Calculated properties

Task: estimate the DFT (r2SCAN) result for Na2Th(PO4)2 (C2/c, #15).
Answer: electron DOS mass m_de 35 mₑ, effective density of states in the conduction band at 300 K 5.2e+21 per cm³, energy separation between the two lowest conduction bands 0.00 eV, effective hole mass 7.7 mₑ, density-of-states mass m_d* for holes 5.7 mₑ and effective density of states in the valence band at 300 K 3.4e+20 per cm³